First-principles data

With DFT (r2SCAN), we obtain for Mg3WN4 in I-43m an E_f of -1.00 eV per atom. Calculations on Al_Zr-N_O in monoclinic ZrO2 in P21/c, No. 14 with hybrid DFT (HSE06) (remark: Al_Zr–N_O(+4) has rearranged away from the named sites) yield a metastable (5+/4+) thermodynamic transition level above the valence band edge of 0.57 eV and a metastable (5+/4+) thermodynamic transition level below the conduction band edge of 4.64 eV. Calculations on the Sn(SCN)F (010) surface in Pnma, No. 62 (terminated by Sn(SCN)F over Sn(SCN)F, from the bulk band edges) with hybrid DFT (HSE06) yield a surface IP of 6.00 eV. Calculations on Zr5CSb3 in P63/mcm with DFT (r2SCAN) yield an unscreened Drude plasma energy of 2.22 eV, a lowest principal unscreened plasma frequency of 1.85 eV, a lowest plasmon energy of 18.22 eV, a solar absorptivity of the opaque material of 46 %, a VLT (10 nm film) of 23 % and a width of the hyperbolic region of 0.00 eV. Calculations on a F_O center in Sn5W8O22 in P63/m, No. 176 (site 2a at 0 0 0.25, in the growth that favours it most) with r²SCAN with HSE06 band edges (remark: further charges may be stable) yield a formation energy with the Fermi level at midgap of -0.19 eV. Calculations on MgVO3 in Pnma, No. 62 with r²SCAN+U yield a closest V–O contact distance of 1.85 Å and a closest Mg–O contact distance of 2.02 Å. With DFT (r2SCAN), we obtain for the (101) surface of YNi2B2C in I4/mmm (ending in half a plane of Y over Ni) a vacuum work function of 2.52 eV. Calculations on F-43m ZnS(110) on Ia-3 Tm2O3(110) with r²SCAN+rVV10 with HSE06 band edges (remark: 4f levels left out) yield a VBO (film relative to the substrate) of 1.82 eV and a CBO (film relative to the substrate) of -0.424 eV. With rVV10, we obtain for HfZrTiS6 in Cm, No. 8 (remark: without LO-TO splitting) a highest optical phonon frequency at Γ of 334 1/cm. Calculations on BaMg2(PO4)2 in R-3, No. 148 with DFT (r2SCAN) yield an E_f of -2.97 eV per atom. Calculations on RbAgCdTe2 in I-4m2, No. 119 with hybrid DFT (HSE06) yield a computed band gap of 1.73 eV. Calculations on CsAuCdTe2 in Cmme, No. 67 with MACE-MPA-0 (machine-learned potential) yield a Hill shear modulus of 5.39 GPa, a VRH-averaged elastic modulus E of 14.51 GPa, a Poisson's ratio (Hill) of 0.345, a polycrystalline longitudinal sound velocity of 1.957 km s⁻¹, a polycrystalline transverse sound velocity of 0.952 km s⁻¹ and a Debye temperature derived from elastic moduli of 93.97 K. Calculations on Rh2ZnAl in Fm-3m, No. 225 (+1% uniaxial strain along [001]) with MACE-MPA-0 (machine-learned potential) (remark: without LO-TO splitting) yield a highest optical phonon frequency at Γ of 278 1/cm. Calculations on Tl3YBi2Te6 in C2/m, No. 12 with r²SCAN+rVV10 yield a computed band gap of 0.88 eV. With r²SCAN+rVV10, we obtain for SrTeO3·H2O in P21/c, No. 14 a G-modulus of 16.5 GPa, a modulus of elasticity of 43.9 GPa, a Poisson ratio (ν) of 0.33, a ρ of 4.33 g/cc, a bulk modulus B of 41.6 GPa and an elastic anisotropy (universal index) of 2.2. Calculations on Sc2B2AlN5 in R3m, No. 160 with DFT (r2SCAN) yield a minimum optical phonon frequency ω_min at the Γ point (imaginary modes negative) of -563.0 1/cm, a ⟨ε_∞⟩ of 8.793 and a n_∞ (orientational average) of 2.965. Calculations on the Zn3V4(PO4)6 (01-1) surface in P-1, No. 2 (terminated by 2 O over P, VO2, PO, 2 O, V, PO2, ZnO and O, from the bulk band edges) with r²SCAN+U yield a surface electron affinity of 5.10 eV. With DFT (r2SCAN), we obtain for NiPdSn in P21/m, No. 11 a DOS at the Fermi level of 0.42 per eV per atom. With DFT (r2SCAN), we obtain for Cr5Os in P4/mmm, No. 123 an E_f of 0.09 eV per atom. Calculations on Li2(N2H4)(BH4)2 in P212121, No. 19 with hybrid DFT (HSE06) yield a computed band gap of 7.74 eV. With DFT (r2SCAN), we obtain for La3Rh2Pt7 in R-3m, No. 166 a closest Rh–Pt contact distance of 2.66 Å, a closest Pt–Pt contact distance of 2.70 Å, a closest La–Pt contact distance of 3.12 Å and a closest La–Rh contact distance of 3.14 Å. With DFT (r2SCAN), we obtain for AgCuGaF6 in C2/c, No. 15 (at 300 K) a frequency at which the normalised accumulated lattice thermal conductivity for 100 nm crystallites reaches 50% of 48 1/cm and a frequency at which the normalised accumulated lattice thermal conductivity for 100 nm crystallites reaches 90% of 210 1/cm. Calculations on holes in the valence band of ErBi2O4Cl in P4/mmm, No. 123 with r²SCAN + SOC yield a thermopower at 600 K for a doping level of 1e+18 cm⁻³ of 693 μV/K, a thermopower at 600 K for a doping level of 1e+19 cm⁻³ of 496 μV/K, a thermopower at 600 K for a doping level of 1e+20 cm⁻³ of 303 μV/K and a thermopower at 600 K for a doping level of 1e+21 cm⁻³ of 144 μV/K. With DFT-PBEsol, we obtain for Ti2CuB2 in P4/mbm, No. 127 an atomic volume of 10.5 Å3/atom.